DFT results

[r²SCAN+rVV10] Ba3 Na1 S6 Ta1 (space group R-3c): electron density of states mass = 1.6 m_e, effective density of conduction states at 300 K = 5.3e+19 per cm³, distance to the next conduction band = 0.00 eV, hole mass = 2.3 m_e, hole density of states mass = 5.0 m_e, effective density of valence states at 300 K = 2.8e+20 per cm³